DFT results

crystal; symmetry; theory; result
PtIr2; P-3m1, no. 164; PET-OMat-S (machine-learned potential); "volume of the conventional unit cell (3 atoms) 44.60 Å³; volume per atom 14.87 Å³"
Zn2Ba3As4; C2/m, no. 12; PET-OMat-S (machine-learned potential); volume of the conventional unit cell (Z = 2) 520.3 Å³
La3Sr3Si4; Amm2, no. 38; DFT-r2SCAN; "volume of the conventional unit cell 595.2 Å³; number of formula units Z 2; volume per atom 29.76 Å³"
InGaPSb; I212121, no. 24; DFT-r2SCAN; "volume of the conventional unit cell (16 atoms) 433.6 Å³; volume per atom 27.10 Å³"